1. C8H8CuN2O6 (space group P21/c): r2SCAN+rVV10 spin splitting between the valence band edges 0.12 eV, energy separation between the spin-up and spin-down conduction band minima 2.63 eV
2. C6Dy12I17 (space group C2/c): r2SCAN+rVV10 spin splitting between the valence band edges 0.48 eV, energy separation between the spin-up and spin-down conduction band minima 0.41 eV
3. FrNiCoF6 (space group Imma): r2SCAN+U spin splitting between the valence band edges 0.13 eV, energy separation between the spin-up and spin-down conduction band minima 3.66 eV
4. Fe15O16 (space group C2/m): r2SCAN+U spin splitting between the valence band edges 0.10 eV, energy separation between the spin-up and spin-down conduction band minima 0.25 eV
5. Cr3MnO24P6Te2 (space group P1): r2SCAN+U spin splitting between the valence band edges 0.39 eV, energy separation between the spin-up and spin-down conduction band minima 0.49 eV
6. CaF6Ir (space group Fm-3m): r²SCAN spin splitting between the valence band edges 0.26 eV, energy separation between the spin-up and spin-down conduction band minima 2.66 eV
7. CrGdO6V (space group Cc): r2SCAN+U spin splitting between the valence band edges 1.03 eV, energy separation between the spin-up and spin-down conduction band minima 0.85 eV
8. Ti2(SO4)3 (titanium sesquisulfate) (space group P-1): r2SCAN+U spin splitting between the valence band edges 2.48 eV, energy separation between the spin-up and spin-down conduction band minima 0.66 eV
9. Eu3O14Sb3Zn2 (space group R-3m): r²SCAN spin splitting between the valence band edges 0.30 eV, energy separation between the spin-up and spin-down conduction band minima 2.33 eV
10. BiCe3K4Se8 (space group R-3m): r2SCAN+rVV10 spin splitting between the valence band edges 0.03 eV, energy separation between the spin-up and spin-down conduction band minima 0.07 eV
11. Cl5Cs3Cu (space group I422): r2SCAN+U+rVV10 spin splitting between the valence band edges 0.01 eV, energy separation between the spin-up and spin-down conduction band minima 4.24 eV
12. F8K3W (space group Cmc21): r2SCAN+U spin splitting between the valence band edges 1.07 eV, energy separation between the spin-up and spin-down conduction band minima 0.59 eV